* tetragonal Cu₄Ga₂MgNiS₈ (I-4m2): DFT (r2SCAN) largest atomic moment 1.21 μB, magnetisation 0.00 T, size of the spin polarisation at Fermi level 0.00 %, lead of parallel spins over the best other order -28 meV per magnetic atom